{"formula": "MnAm2SbO7", "sg": "Imma", "xc": "r²SCAN+U", "antimony 5s occupation number per atom": 0.7, "occupied Sb 5s band center relative to the Fermi level [eV]": -9.61, "antimony 5p occupation number per atom": 1.1, "occupied Sb 5p band center relative to the Fermi level [eV]": -6.48, "oxygen 2p occupation number per atom": 4.9, "occupied O 2p band center relative to the Fermi level [eV]": -4.25}
{"formula": "La₃VO₆ (1 0 0) surface", "sg": "Cmc2₁", "case": "terminated by half a plane of O over La, half a plane of O and LaVO₂", "xc": "r²SCAN+U", "surface energy [J m-2]": 1.05}
{"formula": "IrHgS₄", "sg": "P2/m", "xc": "r2SCAN meta-GGA", "bulk modulus [GPa]": 63}
{"formula": "stannite Cu₂MgSnS₄", "case": "Cu_Mg defect", "xc": "DD-RSH-CAM", "(0/-1) CTL above the VBM [eV]": 1.20, "(0/-1) CTL below the CBM [eV]": 0.88}
{"formula": "AgCdAlTe3", "sg": "Cm", "case": "self-trapped electron", "xc": "r²SCAN+rVV10", "remark": "no self-trapped carrier was found", "polaron binding energy [eV]": 0.00}
{"formula": "Ge(SO4)2", "sg": "C2/c", "case": "holes", "xc": "HSE06+SOC", "remark": "The holes are so heavy that they may hop rather than move in bands, which the calculation assumes", "maximum PF/τ at 300 K [×10¹⁰ W/(m K² s)]": 7.8, "maximum PF/τ at 600 K [×10¹⁰ W/(m K² s)]": 9.3, "maximum PF/τ at 900 K [×10¹⁰ W/(m K² s)]": 9.6}
{"formula": "Ti₅CoSn₃", "sg": "P6₃/mcm", "xc": "r2SCAN meta-GGA", "magnetization [T]": 0.026, "spin polarization at the Fermi level [%]": 0.0}
{"formula": "TiNbCrMn", "sg": "F4̄3m", "xc": "r2SCAN meta-GGA", "C11 [GPa]": 283, "C12 [GPa]": 93.0, "C44 [GPa]": 54.8}
{"formula": "ZrSe₃/WTeS heterobilayer", "xc": "HSE06 with r²SCAN's spin-orbit shift", "calculated band gap Eg of WTeS [eV]": 1.65, "calculated band gap Eg of ZrSe₃ [eV]": 1.22}
{"formula": "Ca₃NpHf₂N₆", "sg": "C2/m", "xc": "r2SCAN meta-GGA", "shortest Hf–N distance [Å]": 2.22, "shortest Np–N distance [Å]": 2.34, "shortest Ca–N distance [Å]": 2.42}
{"formula": "Bi₂SeS₂", "sg": "Immm", "xc": "r²SCAN+rVV10", "average Bader volume of Bi [Å^3]": 22.6, "average Bader volume of Se [Å^3]": 38.1, "average Bader volume of S [Å^3]": 30.9}
{"formula": "RuAuSb6", "sg": "C2/m", "xc": "r²SCAN+rVV10", "bulk resistivity times mean free path along the axis where the product is largest [×10⁻¹⁶ Ω m²]": 48.4}
{"formula": "β-Sn", "sg": "I4₁/amd", "case": "+1.5% [100] uniaxial strain", "measured": "unstrained Sn (A5, I41/amd): density = 7.3 g/cm³ (298 K); unstrained Sn (white tin (tetragonal), I41/amd): a = 5.82, c = 3.16 Å", "xc": "r2SCAN meta-GGA", "unit-cell edge length c [Å]": 3.195, "crystallographic density Dx [g/cm3]": 7.115, "nearest-neighbor distance averaged over all atoms [Å]": 3.054, "min. Sn–1NN distance [Å]": 3.054, "longest Sn–X distance (X = first-shell neighbor) [Å]": 3.195, "average lateral strain [%]": -0.503}
{"formula": "ZrAuGaAl", "sg": "Pmmm", "xc": "r2SCAN meta-GGA", "Ga NQCC (absolute value) [MHz]": 39.4, "highest NQR transition frequency for Ga [MHz]": 19.8, "principal EFG component Vzz at the Al site [×10²¹ V/m²]": 2.68, "ηQ(Al)": 0.20, "Al NQCC (absolute value) [MHz]": 9.49, "highest NQR transition frequency for Al [MHz]": 2.83}
{"formula": "TiNb₆Pt", "sg": "Amm2", "xc": "r2SCAN meta-GGA", "intraband plasma frequency [eV]": 5.05, "Fermi-surface rms average of vF [×10⁵ m/s]": 4.12, "product of resistivity and mean free path [×10⁻¹⁶ Ω m²]": 8.89, "lowest free-carrier plasma energy [eV]": 4.54, "maximum Drude plasma frequency [eV]": 5.73, "ρλ product along the best axis [×10⁻¹⁶ Ω m²]": 7.54}
{"formula": "Rb₂Pt₃USe₆", "sg": "Fmmm", "xc": "r²SCAN+rVV10 shifted to the HSE06 gap", "calculated E_onset − Eg [eV]": 0.09, "direct optical absorption onset E_onset at 10 μm⁻¹ [eV]": 2.96, "589 nm absorption coefficient due to k-conserving transitions [per μm]": 2.2, "ideal solar conversion efficiency of a 0.5 micron thick PV cell without phonon-assisted absorption [%]": 21.2}
{"formula": "MgLu₂O₄", "sg": "Cmce", "xc": "r²SCAN0", "calculated Eg^dir [eV]": 6.582}
{"formula": "Cs₆WAs₄", "sg": "P6₃mc", "xc": "r²SCAN+rVV10", "principal EFG component Vzz at the W site [×10²¹ V/m²]": 2.64, "ηQ(W)": 0.00}
{"formula": "KAlS₂", "sg": "R3̄m", "xc": "DFT (PBEsol)", "hole conductivity effective mass (directional harmonic mean) [m₀]": 0.738, "polycrystalline shear modulus in the Voigt-Reuss-Hill approximation [GPa]": 35.65, "isotropic Young's modulus in the Voigt–Reuss–Hill (VRH) scheme [GPa]": 89.12, "elastic stiffness constant C11 [GPa]": 112.6, "elastic stiffness constant C12 [GPa]": 40.70}
{"formula": "LiAlAs₂O₇", "sg": "C2", "xc": "r2SCAN meta-GGA", "hole eff. mass (b direction) [m₀]": 1.7, "hole mass 4° off the c-axis [m₀]": 5.4, "hole eff. mass (4° from bc-plane normal) [m₀]": 6.7}
{"formula": "Y3Zr3RuBi2", "sg": "P-62m", "xc": "r²SCAN+rVV10", "principal EFG component Vzz at the Ru site [×10²¹ V/m²]": 3.67, "ηQ(Ru)": 0.00, "Ru NQCC (absolute value) [MHz]": 40.8, "highest NQR transition frequency for Ru [MHz]": 12.3, "principal EFG component Vzz at the Bi site [×10²¹ V/m²]": -11.1, "ηQ(Bi)": 0.00}
{"formula": "Ce₅Ta₂O₁₂", "sg": "C2/m", "xc": "HSE06 hybrid DFT", "calculated band gap [eV]": 1.50}
{"formula": "CaCd(OH)₂Cl₂", "sg": "P3m1", "xc": "r²SCAN+rVV10", "distance to the convex hull [meV/atom]": 5, "energy of cohesion [eV per atom]": 3.93, "crystallographic density Dx [g/cm3]": 3.54}
{"formula": "Rb₂LiRhH₆", "sg": "P3̄m1", "xc": "r2SCAN meta-GGA", "atomic volume [A^3/atom]": 15.1}